Q: What does DFT (r2SCAN) give for Ga<sub>5</sub>Al<sub>3</sub>SiO<sub>14</sub> (space group R3)?
A: The total spin moment is 0.00 μB per formula unit.